Computed values

The (001) surface of La1 P1 S1 [Pnma, no. 62] (outermost layer S, subsurface S and La, from the bulk band edges) was studied in HSE06, where its surface EA equals 4.6 eV.
Within r²SCAN, LiTa2NbO8 [C2] is found to have a hole eff. mass (directional harmonic avg.) of 1.872 m_e, a highest Γ-point phonon frequency of the simulation cell of 909.1 cm^-1 and an energy relative to the composition-weighted average of LiTa₃O₈ and LiNb₃O₈ in their C2/c forms of -2.464 meV atom⁻¹.
BaAu3Si2 [C2/m] was studied in r²SCAN, where its average vacancy-set energy equals 0.87 eV.
Co2 Ni1 Ti1 [P4/mmm, no. 123] was studied in RPA@PBEsol (remark: doubtful: it includes the strain energy of another functional's geometry), where its formation enthalpy equals -0.3 eV atom⁻¹.
C13H14Cl2N4OZn [P2/c] was studied in r²SCAN+rVV10, where its elastic tensor component C46 equals 2.1 GPa.
Within r²SCAN, the (111) surface of Ga1 Ge1 Sc2 [Amm2, no. 38] (outermost layer Ge, subsurface Sc) is found to have a workfunction of 4.1 eV.
Within r²SCAN+rVV10, P-3m1 MgBr2(0001) on Pm-3m PbTiO3(100) is found to have an interface separation energy of 0.28 J/m2, a shortest nearest-neighbour distance across the interface of 3.18 Å and a potential step due to the interface dipole of -0.20 eV.
Within r²SCAN, Ge2 Ir1 Mg3 Sc3 [P-62m, no. 189] is found to have a bulk elastic modulus of 87 GPa.